Calculations on Ba2SiTe4 (P21/m) with strained cells' levels (r2SCAN, without spin-orbit coupling) yield a hole deformation potential Ξ_h of 3.1 eV. Calculations on BeMgGe2As4 (I-4) with strained cells' levels (r2SCAN, without spin-orbit coupling) yield a hole deformation potential Ξ_h of 2.2 eV.